First-principles data

Rb₃Cd₂F₇ (I4/mmm) by r2SCAN => density-of-states mass of conduction electrons 0.51 m₀, 300 K effective density of conduction-band states NC 9e+18 cm^-3, ΔE to next CB 1.32 eV, mh* 1.9 m₀, effective hole mass for density of states calculations 6.8 m₀, effective density of states in the valence band at 300 K 4.4e+20 cm^-3
Ca2CuWO6 (P21/c) by r2SCAN => density-of-states mass of conduction electrons 1.4 m₀, 300 K effective density of conduction-band states NC 4.1e+19 cm^-3, energy separation to the next conduction band of the same spin 0.18 eV, mh* 1.2 m₀, effective hole mass for density of states calculations 4.1 m₀, effective density of states in the valence band at 300 K 2.1e+20 cm^-3